DFT results

Nb2IrCu (Pmm2) was studied in PBEsol, where its DOS within ~0.2 eV of EF equals 0.823 states/eV per atom, its average Fermi velocity equals 3.376 10⁵ m/s, its ħω_p (directional average) equals 4.667 eV and its ρ × λ (directional average) equals 9.917 10⁻¹⁶ Ω m².

Within PBEsol, cubic Li₂PdSb (F4̄3m) is found to have a DOS within ~0.2 eV of EF of 0.311 states/eV per atom, an average Fermi velocity of 8.103 10⁵ m/s, a shear modulus (VRH average) of 31.78 GPa, a Hill-averaged Young's modulus of 83.72 GPa, an elastic constant C11 of 92.07 GPa and an elastic constant C12 of 68.36 GPa.

Os (P63/mmc) was studied in PBEsol, where its DOS within ~0.2 eV of EF equals 0.588 states/eV per atom, its average Fermi velocity equals 8.015 10⁵ m/s, its ħω_p (directional average) equals 8.589 eV, its in-plane Drude plasma frequency equals 8.087 eV, its intraband plasma energy for polarisation parallel to the c axis equals 9.514 eV and its ρ × λ (directional average) equals 5.489 10⁻¹⁶ Ω m².

Within PW91, tetragonal Hf₂Ge (I4/mcm) (at 9 GPa) is found to have a DOS within ~0.2 eV of EF of 0.377 states/eV per atom.

Within PBE, tetragonal TaNbAg₂ (P4/mmm) (remark: doubtful) is found to have a DOS within ~0.2 eV of EF of 0.957 states/eV per atom.

Within WC, hcp K (P6₃/mmc) is found to have a DOS within ~0.2 eV of EF of 0.735 states/eV per atom and an average Fermi velocity of 7.935 10⁵ m/s.

Within PBEsol, hexagonal Au₂InSn (P6̄m2) is found to have a DOS within ~0.2 eV of EF of 0.311 states/eV per atom, a shear modulus (VRH average) of 22.45 GPa, a Hill-averaged Young's modulus of 62.24 GPa, an elastic constant C11 of 106.6 GPa, an elastic constant C12 of 86.60 GPa and an elastic constant C13 of 70.94 GPa.

Within SCAN, rock-salt TaC (Fm3̄m) is found to have a DOS within ~0.2 eV of EF of 0.300 states/eV per atom and an average Fermi velocity of 10.06 10⁵ m/s.